We ran PET-OMat-S (machine-learned potential) on Fe4Mn3Ni in Pmmm and found that its lowest optical phonon frequency at Γ (imaginary shown as negative) is 65.49 cm^-1.

When Ti2NbGe2Si4 in C222 is calculated with PBEsol, the lowest optical phonon frequency at Γ (imaginary shown as negative) is 119.8 cm^-1, the λe-ph is 0.243 and the electron mean free path at 300 K is 13.23 nm.